Simulation summary

GdCuBr (P-3m1, trigonal); r2SCAN+rVV10; ρ_calc 6.68 g/cc; energy above the convex hull of competing phases 27 meV atom⁻¹; atomization energy per atom 4.36 eV atom⁻¹; electronic density of states at the Fermi level N(EF) 0.52 per eV per atom
FeAu8 (I4/mmm, tetragonal); r2SCAN; ρ_calc 17.6 g/cc
Sr2GaIrAsO3 (P4/nmm, tetragonal); r2SCAN; ρ_calc 7.48 g/cc; atomization energy per atom 5.17 eV atom⁻¹; electronic density of states at the Fermi level N(EF) 0.157 per eV per atom
Y5Pu3Se8 (R-3m, rhombohedral); r2SCAN; ρ_calc 7.63 g/cc; energy above the convex hull of competing phases 2 meV atom⁻¹; atomization energy per atom 5.17 eV atom⁻¹; electronic density of states at the Fermi level N(EF) 0.54 per eV per atom
HfZr4 (I4/m, tetragonal); r2SCAN; ρ_calc 7.792 g/cc; mean NN distance 3.180 angstrom; unit-cell parameter a 7.155 angstrom; lattice constant c 4.524 angstrom; mean Hf-site bond distance (CN = 12) 3.193 angstrom
BaNi(SeO3)2 (R-3, rhombohedral); r2SCAN+U; ρ_calc 5.08 g/cc; energy above the convex hull of competing phases 28 meV atom⁻¹
amorphous ZrBaOxNy (Zr:Ba = 53:47, O:N = 70:30); r2SCAN+rVV10 (remark: a learned potential made the glass); density d 5.34 g/cc
amorphous Al54Lu46 oxynitride with 19% N; r2SCAN+rVV10 (remark: a learned potential made the glass); volumetric mass density 6.377 g/cc; tensile modulus 138.063 GPa; average coordination number of the cations 5.031; average bond length 2.059 angstrom; formation energy E_f -3.060 eV atom⁻¹
KLi2F3 (I4/mmm, tetragonal); r2SCAN; ρ_calc 2.681 g/cc; mean NN distance 2.025 angstrom; unit-cell parameter a 3.760 angstrom; lattice constant c 9.639 angstrom; mean K-site bond distance (CN = 22) 3.043 angstrom
Zn10W3O16 (P3, trigonal), spin-paired calculation; r2SCAN; ρ_calc 6.67 g/cc; atomization energy per atom 4.53 eV atom⁻¹
LaCuOSe (P4/nmm); r2SCAN; ρ_calc 6.81 g/cc; energy above the convex hull of competing phases -41 meV atom⁻¹; atomization energy per atom 5.52 eV atom⁻¹
zirconyl fluoride (ZrOF2) (Pca2_1, orthorhombic); r2SCAN+rVV10 (remark: elastically unstable); ρ_calc 4.92 g/cc